According to r²SCAN's bands fitted to HSE06's (with spin-orbit coupling), AsTe2 (space group P2_1/c, No. 14) (temperature: 900, bands: hse06, carriers: electrons, doping: 19) has a bandgap of the input band structure (HSE06 with SOC) of 0.88 eV.

According to r²SCAN+U, Ba2CaCuCr2F14 (space group C2/c, No. 15) has a n(F 2p) per atom summed over filled states of 5.7 and an occupied F 2p band centre relative to the VBM of -3.57 eV.